| Formula | Symmetry | Theory | Remark | Result |
|---|---|---|---|---|
| Sc$_6$S$_2$OSe$_6$ | Imm2 | SevenNet-0 (machine-learned potential) | - | cell volume 974.0 Å³; number of atoms in the cell 30; volume per atom 32.47 Å³ |
| Ag$_5$GaSn | C2/c | DFT (r2SCAN) | - | unit cell volume 513.0 Å³; number of formula units Z 4; volume per atom 18.32 Å³ |
| MnNbO$_4$ | C2/m | DFT (r2SCAN) | - | conventional cell volume (Z = 4) 306.5 Å³; volume per atom 12.77 Å³ |
| ZnCo2Ga | Fm-3m | DFT-PBEsol | - | volume of the unit cell (Z = 4) 181.3 Å³; volume per atom 11.33 Å³ |
| WC | P6$_3$/mmc | MACE-MPA-0 (machine-learned potential) | - | unit cell volume 41.72 Å³; number of formula units Z 2 |
| Cu4BiAs2PS4 | Pm | PET-MAD-S 1.6 (machine-learned potential) | - | unit-cell volume 239.7 Å³; number of atoms in the cell 12; volume per atom 19.98 Å³ |
| Sc$_6$C$_2$AsS$_3$ | C2/m | DFT (r2SCAN) | - | cell volume (Z = 2) 398.4 Å³ |
| LaPd2Ga | Cmcm | DFT (r2SCAN) | - | unit-cell volume 318.1 Å³; number of formula units Z 4 |
| Pt$_7$Te | Fm$\bar{3}$m | DFT (r2SCAN) | - | unit cell volume 515.0 Å³; number of formula units Z 4; volume per atom 16.09 Å³ |
| Ba$_2$CuAsO | P2$_1$/m | r2SCAN+rVV10 | - | unit-cell volume 241.9 Å³; number of formula units Z 2; volume per atom 24.19 Å³ |
| CsKCaBrI$_3$ | Imm2 | hybrid DFT (HSE06) | - | unit cell volume (14 atoms) 657.7 Å³; volume per atom 46.98 Å³ |
| Li$_2$Al$_2$SeS$_3$ | C2 | optB88-vdW | - | cell volume V 330.5 Å³; number of atoms in the cell 16 |
| As$_2$S$_2$Se | R3m | rev-vdW-DF2 | - | volume of the conventional unit cell (hexagonal axes, Z = 3) 320.7 Å³ |
| Sc$_2$O$_2$Se | P6$_3$/mmc | DFT (r2SCAN) | - | unit cell volume (10 atoms) 143.0 Å³; volume per atom 14.30 Å³ |
| RbCrVO3F3 | No. 62 | r2SCAN+U | - | conventional cell volume (36 atoms) 502.2 Å³; volume per atom 13.95 Å³ |
| Eu$_2$O(OH)$_2$ | P$\bar{3}$m1 | r2SCAN+rVV10 | - | volume of the unit cell 94.08 Å³; number of formula units Z 1 |
| Gd$_2$NF$_3$ | C2/m | DFT (r2SCAN) | - | cell volume V 346.3 Å³; number of formula units Z 4 |
| BaPt2Cu2 | I4/mmm | optPBE-vdW | - | unit-cell volume 206.2 Å³; number of formula units Z 2 |
| Sr$_4$Ge$_4$SeS$_7$ | P2$_1$ | r2SCAN+rVV10 | - | volume of the unit cell 765.4 Å³; number of formula units Z 2 |
| Mg$_3$Zn$_2$O$_5$ | I4/mmm | MACE-MPA-0+D3(BJ) (machine-learned potential) | - | unit cell volume 192.4 Å³; number of atoms in the cell 20; volume per atom 9.618 Å³ |
| YIr$_2$Al$_4$ | Pnma | DFT (r2SCAN) | - | volume of the conventional unit cell 478.5 Å³; number of atoms in the cell 28; volume per atom 17.09 Å³ |
| Ta2Cr | I4/mmm | r2SCAN+rVV10 | - | cell volume 94.38 Å³; number of formula units Z 2 |
| Ca$_2$MgBiSb | Cmc2$_1$ | r2SCAN+rVV10 | - | conventional cell volume (20 atoms) 601.2 Å³; volume per atom 30.06 Å³ |
| LiO$_2$ | Pnnm | HSEsol | - | cell volume V 48.64 Å³; number of formula units Z 2 |
| Sn$_4$HgSeTe$_4$ | I4mm | DFT (LDA) | - | cell volume V (Z = 2) 576.2 Å³; volume per atom 28.81 Å³ |
| TaTeSe$_4$ | Cmc2$_1$ | optB86b-vdW | - | unit-cell volume 603.4 Å³; number of formula units Z 4 |
| InMnF$_3$ | Ama2 | DFT (r2SCAN) | not the ground state | cell volume (Z = 4) 368.3 Å³; volume per atom 18.42 Å³ |
| BaBeC3 | P4/nmm | r2SCAN+rVV10 | - | unit cell volume 195.5 Å³; number of formula units Z 2; volume per atom 19.55 Å³ |
| PbCdF$_4$ | P4/mmm | optB88-vdW | - | unit-cell volume (Z = 1) 91.10 Å³; volume per atom 15.18 Å³ |
| K2BrCl | I41/amd | HSEsol | - | unit-cell volume 525.0 Å³; number of formula units Z 4 |
| PtInSi$_4$P$_3$ | P1 | DFT-PBEsol | - | cell volume 164.6 Å³; number of atoms in the cell 9 |
| FeAl | Pm$\bar{3}$m | WC | - | conventional cell volume 23.10 Å³; number of formula units Z 1; volume per atom 11.55 Å³ |